Calculated properties

Ba2ZnWO6 in Fm-3m
functional: B3LYP
remark: of the electrons alone, at long wavelengths
refractive index n: 2.07
refractive index anisotropy (Δn): 0.000

bismuth zinc oxyborate (Bi2ZnB2O7) in Pba2, orthorhombic
functional: BLYP
remark: of the electrons alone, at long wavelengths
refractive index n: 2.12
refractive index anisotropy (Δn): 0.0872

orthorhombic LaGaO3 in Pnma
functional: PBE
remark: of the electrons alone, at long wavelengths
refractive index n: 2.25
refractive index anisotropy (Δn): 0.0296

C1 F20 In5 N2 O4 Ta5 in P4mm, tetragonal
functional: HSE06, of the electrons alone, at long wavelengths
refractive index n: 1.637
refractive index anisotropy (Δn): 0.278